WNb4 (C2/m) was studied in PET-OMAD-S (machine-learned potential), where its wavenumber of the lowest-lying optical phonon at the Brillouin zone centre (negative if imaginary) equals 94.25 1/cm.
Within DFT-PBEsol, CaLaInGa (F-43m) is found to have a wavenumber of the lowest-lying optical phonon at the Brillouin zone centre (negative if imaginary) of 97.12 1/cm.
anti-CdI2-type ditantalum carbide (+1.2% shear strain between [11-20] and [1-100]) was studied in DFT-PBEsol, where its wavenumber of the lowest-lying optical phonon at the Brillouin zone centre (negative if imaginary) equals 126.7 1/cm.
Sc6SiGeC2 (Fm-3m) (-0.8% biaxial strain in the (001) plane) was studied in DFT (r2SCAN), where its wavenumber of the lowest-lying optical phonon at the Brillouin zone centre (negative if imaginary) equals 79.19 1/cm.